Simulation summary

When tetragonal Ti2ZnIn (I4/mmm) is calculated with r²SCAN, the unscreened plasma energy of free electrons is 3.67 eV, the least unscreened plasma energy over polarisations is 2.08 eV, the lowest plasmon is 14.18 eV, the sunlight absorbed by an opaque piece is 46 %, the daylight through a 10 nm film is 25 % and the width of hyperbolic range is 0.00 eV.